Simulation summary

* Be [P6₃/mmc, No. 194]: r²SCAN resistivity times mean free path, ρλ (along c) 25.26 10⁻¹⁶ Ω m²
* Rb₂Th₂P₃F [R3̄m, No. 166]: r²SCAN density 5.51 g/cm³, energy above competing phases -5 meV/atom, cohesive energy 4.78 eV/atom
* NiAs-type MgSe: GW (G₀W₀@PBEsol) computed smallest direct gap 3.672 eV; vs experimental value: MgSe (zinc blende, F-43m): band gap 4.05 eV (300 K)
* intermetallic TiNi₂Al [Fm3̄m, No. 225], (110)-oriented surface, film 4.2 angstroms in thickness: r²SCAN computed band gap 0.00 eV; vs experimental value: bulk TiNi2Al (Heusler, Fm-3m): band gap 0 eV (a metal, no gap)
* YCoH₆ (yttrium cobalt hydride) [R3̄m, No. 166]: r²SCAN density 4.35 g/cm³, cohesive energy 3.26 eV/atom
* AcSBr [R3̄m, No. 166], (0001)-oriented surface: r2SCAN+rVV10 surface energy 0.09 J/m2
* antifluorite Na₂Se, biaxial ε_∥ = +1%, (001) plane: PBEsol on HSE06 bands + SOC electron mobility at 300 K (mean over directions) 97.33 cm²/(V s), electron mobility at 300 K (in the strained plane, on average) 98.06 cm²/(V s), electron mobility at 300 K (normal to the strained plane) 95.89 cm²/(V s)
* LuNiGe (lutetium nickel germanide) [Pnma, No. 62]: r²SCAN bulk modulus 125 GPa
* ScAl₂N₃ (scandium aluminum nitride) [P3m1, No. 156], uniaxial [0001] strain of +1%: GLLB-SC mean electron effective mass 1.18 m_e
* Th(CN₂)₂ [I4/mmm, No. 139]: r²SCAN (remark: without LO-TO splitting) highest zone-center phonon frequency 2096 cm-1
* CeReB4 [Pbam]: r²SCAN density 9.58 g/cm³, energy above competing phases -19 meV/atom, cohesive energy 6.66 eV/atom, states at Fermi level 0.32 per eV per atom
* VWFe [I4mm]: r²SCAN density 11.84 g/cm³, energy above competing phases 213 meV/atom, cohesive energy 5.67 eV/atom, states at Fermi level 0.93 per eV per atom
* LuTlAsCl, 2D form: PBE+D3(BJ) (remark: doubtful) ionization energy 4.94 eV
* MnPtGe (manganese platinum germanide) [Pnma, No. 62], non-spin-polarized: r²SCAN density 13.24 g/cm³, cohesive energy 4.16 eV/atom, states at Fermi level 0.91 per eV per atom
* Sc₂(CN₂)₃ [C2/m, No. 12]: r2SCAN+D4 density 2.38 g/cm³, energy above competing phases 8 meV/atom
* intermetallic LaNi₈ [R3̄m, No. 166], double counting: fixed, kelvin: 600: PBEsol+DMFT at 600 K with a fixed double counting magnetic ions' share of the states at the poorer edge of the gap by DMFT, taken as 0 if there is no gap or a wide band sets it 0.0 %
* Ce₃AlCl₃ (cerium aluminum chloride) [Pm3̄m, No. 221]: r²SCAN density 4.37 g/cm³, energy above competing phases 7 meV/atom, cohesive energy 4.43 eV/atom, states at Fermi level 0.45 per eV per atom
* SrSeO₃ [P2₁/m, No. 11]: the Bethe-Salpeter equation (on r2SCAN's bands) binding energy of the lowest singlet exciton by the Bethe-Salpeter equation 1.010 eV, height of the first bright exciton above the lowest singlet 0.000 meV, total oscillator strength of the first bright exciton 0.84 per nm³, best-polarised oscillator strength of the first bright exciton 2.5 per nm³, height of the lowest singlet exciton above the lowest triplet 774.4 meV
* RbLuOF2 [P4/mmm]: r2SCAN+rVV10 volume 16.5 Å³/atom
* ordered Hf₀.₅Ti₀.₅VGa [Amm2, No. 38]: r²SCAN spin polarisation of the current, negative for the minority spin 16 %
* Li₄UO₅ (lithium uranium oxide) [I4/m, No. 87]: PET-OMat, quasi-harmonic to first order (on a structure that the potential relaxed and DFT didn't) mean linear thermal expansion at 300 K by a learned potential 24.2 10⁻⁶/K, thermal expansion along a at 300 K by a learned potential 32.0 10⁻⁶/K, thermal expansion along b at 300 K by a learned potential 32.0 10⁻⁶/K, thermal expansion along c at 300 K by a learned potential 8.5 10⁻⁶/K
* GeI2 [Pmmn]: r2SCAN+D4 formation energy -0.27 eV/atom; vs experimental value: GeI2 (P-3m1): formation enthalpy -92 kJ/mol (298 K)
* ErSI [Pmmn]: rev-vdW-DF2 density 5.48 g/cm³, energy above competing phases -3 meV/atom; vs experimental value: ErSI (hexagonal): density 5.39 g/cm³ (X-ray density)
* Th2N2IBr [P4mm]: r2SCAN+rVV10 volume 23.9 Å³/atom
* HfSiC₂ [P3m1, No. 156]: SevenNet-l3i5+D3(BJ) (machine-learned potential) lowest optical phonon at the zone centre (negative if imaginary) 138.7 cm⁻¹
* PtBeSi3 [P3m1]: r²SCAN formation energy -0.18 eV/atom
* Sb₂SeTe₂ [R3m, No. 160], 2D form, 3L: PBE+D3(BJ) cleavage energy 0.52 J/m2
* KRuAs (potassium ruthenium arsenide) [P4/nmm, No. 129]: anisotropic Eliashberg theory in PBEsol superconducting temperature by anisotropic Eliashberg theory 0.0 K
* AgCa₂YSe₄ (silver calcium yttrium selenide) [I4/mmm, No. 139]: GGA-PBEsol volume 24.2 Å³/atom
* CaRe₂Si₂ (calcium rhenium silicide) [I4/mmm, No. 139]: r²SCAN density 9.01 g/cm³, cohesive energy 5.64 eV/atom, states at Fermi level 0.57 per eV per atom
* Hf₂ZrS₃Se₃ [Cm, No. 8], 2D form, 1-layer: PET-OMAD-S+D3(BJ) (machine-learned potential) cleavage energy 0.69 J/m2
* RuTe₂ (ruthenium telluride) [P2₁/m, No. 11]: r2SCAN+rVV10 density 8.10 g/cm³, cohesive energy 4.16 eV/atom, states at Fermi level 0.28 per eV per atom; vs experimental value: RuTe2 (pyrite, Pa-3): density 9.066 g/cm³